DFT results

Crystal & Symmetry & Case & Method & Remark & Result \\
\hline
HgZnO$_2$ & R-3m & n-type carriers & r²SCAN + spin-orbit coupling & The undoped crystal's own electrons and holes change the coefficient by 10 μV/K or more up to 10¹⁸ per cm³ at 900 K, and the second set's often at heavier doping and lower temperature too. Those values hang on the gap, and on giving electrons and holes the same relaxation time. r2SCAN usually makes a gap too narrow. HSE06 gives these bands a gap of 2.28 eV & Seebeck coefficient at 300 K and a carrier concentration of 1e+18 cm⁻³ -376 uV/K; Seebeck coefficient at 300 K and a carrier concentration of 1e+19 cm⁻³ -188 uV/K; Seebeck coefficient at 300 K and a carrier concentration of 1e+20 cm⁻³ -57 uV/K \\
PtIn$_6$Ge$_2$O$_9$ & Fm-3m & p-type transport & r²SCAN + spin-orbit coupling & - & Seebeck coefficient at 300 K and a carrier concentration of 1e+18 cm⁻³ 715 uV/K; Seebeck coefficient at 300 K and a carrier concentration of 1e+19 cm⁻³ 517 uV/K; Seebeck coefficient at 300 K and a carrier concentration of 1e+20 cm⁻³ 323 uV/K; Seebeck coefficient at 300 K and a carrier concentration of 1e+21 cm⁻³ 147 uV/K \\
Mg$_4$P$_6$N$_{12}$Se & I-43m & p-type transport & r²SCAN + spin-orbit coupling & The holes are so heavy that they may hop rather than move in bands, which the calculation assumes & Seebeck coefficient at 300 K and a carrier concentration of 1e+18 cm⁻³ 802 uV/K; Seebeck coefficient at 300 K and a carrier concentration of 1e+19 cm⁻³ 603 uV/K; Seebeck coefficient at 300 K and a carrier concentration of 1e+20 cm⁻³ 406 uV/K; Seebeck coefficient at 300 K and a carrier concentration of 1e+21 cm⁻³ 218 uV/K \\
CuScW$_2$O$_8$ & P-1 & n-type carriers & HSE06 + spin-orbit coupling & - & Seebeck coefficient at 300 K and a carrier concentration of 1e+18 cm⁻³ -646 uV/K; Seebeck coefficient at 300 K and a carrier concentration of 1e+19 cm⁻³ -448 uV/K; Seebeck coefficient at 300 K and a carrier concentration of 1e+20 cm⁻³ -255 uV/K; Seebeck coefficient at 300 K and a carrier concentration of 1e+21 cm⁻³ -97 uV/K \\
laurionite-type barium hydroxide chloride & - & n-type carriers & r²SCAN + spin-orbit coupling & - & Seebeck coefficient at 300 K and a carrier concentration of 1e+18 cm⁻³ -424 uV/K; Seebeck coefficient at 300 K and a carrier concentration of 1e+19 cm⁻³ -232 uV/K; Seebeck coefficient at 300 K and a carrier concentration of 1e+20 cm⁻³ -79 uV/K; Seebeck coefficient at 300 K and a carrier concentration of 1e+21 cm⁻³ -41 uV/K \\
Cu$_6$TaNbS$_8$ & P-4m2 & n-type carriers & r²SCAN + spin-orbit coupling & - & Seebeck coefficient at 300 K and a carrier concentration of 1e+18 cm⁻³ -575 uV/K; Seebeck coefficient at 300 K and a carrier concentration of 1e+19 cm⁻³ -379 uV/K; Seebeck coefficient at 300 K and a carrier concentration of 1e+20 cm⁻³ -203 uV/K; Seebeck coefficient at 300 K and a carrier concentration of 1e+21 cm⁻³ -79 uV/K \\
MgPtF$_6$ & R-3 & n-type carriers & HSE06 + spin-orbit coupling & - & Seebeck coefficient at 300 K and a carrier concentration of 1e+18 cm⁻³ -762 uV/K; Seebeck coefficient at 300 K and a carrier concentration of 1e+19 cm⁻³ -564 uV/K; Seebeck coefficient at 300 K and a carrier concentration of 1e+20 cm⁻³ -366 uV/K; Seebeck coefficient at 300 K and a carrier concentration of 1e+21 cm⁻³ -176 uV/K \\
Ba$_3$Sc$_2$TeO$_9$ & P6$_3$mc & p-type transport & r²SCAN + spin-orbit coupling & - & Seebeck coefficient at 300 K and a carrier concentration of 1e+18 cm⁻³ 607 uV/K; Seebeck coefficient at 300 K and a carrier concentration of 1e+19 cm⁻³ 411 uV/K; Seebeck coefficient at 300 K and a carrier concentration of 1e+20 cm⁻³ 234 uV/K; Seebeck coefficient at 300 K and a carrier concentration of 1e+21 cm⁻³ 126 uV/K \\